DFT results

r²SCAN predicts that AlCrP2O2N4 (No. 2) has a net magnetization of 0.00 μB/atom.
r²SCAN predicts that Bi2HgNpO8 (No. 65) has a L* of 53, an a* coordinate in CIELAB color space of -4, a color parameter b* of -7 and a chroma (C*_ab) of 8.
PBEsol+DMFT at 600 K with a fixed double counting, paramagnetic predicts that ZrFeSi (No. 62) (double counting: fixed, bands: pbesol, kelvin: 600) has a DMFT bandgap E_g in the PM phase of 0.0 eV, a ratio of the DMFT effective mass to the band mass of 2.90, a Sommerfeld constant per formula unit calculated within DMFT of 35.1 mJ/(mol K²), a largest dynamically screened local magnetic moment along a single axis in the paramagnetic phase (DMFT) of 1.40 Bohr magnetons and a largest unscreened (instantaneous) local moment along one axis within DMFT of 2.11 Bohr magnetons.
r²SCAN gives TaRuSb (No. 216) an incompressibility of 192 GPa.
r²SCAN predicts that SrIrAl4 (No. 51) (elements: metals) has a lowest antisite pair formation energy of 2.24 eV.
r²SCAN gives Y5Rh4Ir (No. 123) a cell volume per atom of 19.9 Å3/atom.
r2SCAN + SOC gives MnScSe3 (No. 148) a Sc orbital moment for magnetization along the c axis of -0.002 Bohr magnetons and a Sc orbital magnetic moment (spin quantization axis along a) of -0.002 Bohr magnetons.
HSE gives NbVB2 (No. 38) a theoretical energy gap of 0.00 eV.
r²SCAN gives Be2Al2CSe3 (P-4m2) (temperature: 300) a c-axis lattice thermal conductivity at 300 K from the Boltzmann transport equation with r2SCAN of 36.51 W/m·K and a r2SCAN isotope effect P = (κ_pure − κ_nat)/κ_nat on the lattice thermal conductivity at 300 K of 24.4 %.
r2SCAN+rVV10 predicts that C2H10AlB5N2O10 (Pc) has a mean net atomic charge of N from Bader analysis of -1.17 e, a mean net atomic charge of H from Bader analysis of 0.34 e, a mean net atomic charge of Al from Bader analysis of 2.58 e, a mean net atomic charge of B from Bader analysis of 2.43 e, a mean net atomic charge of C from Bader analysis of 0.33 e and a mean net atomic charge of O from Bader analysis of -1.64 e.
vdW-DF3-opt2 predicts that Cs2SnP2Se6 (P21/c) has an enthalpy of formation of -0.60 eV per atom.
r2SCAN+SOC gives W2RuIr (No. 139) an enthalpy of formation of -0.12 eV per atom.